First-principles data

* PdMnP (Pmmn), up-up-down-down spin configuration: r2SCAN (remark: doubtful: it includes the strain energy of another functional's geometry) energy relative to the solution from a ferromagnetic initial guess 140.4 meV per Mn atom
* manganese selenide (P63/mmc), moments alternating up-down-up-down: HISS (remark: doubtful: the result may owe much to the strain of another method's geometry) energy relative to the solution from a ferromagnetic initial guess -241.4 meV per Mn atom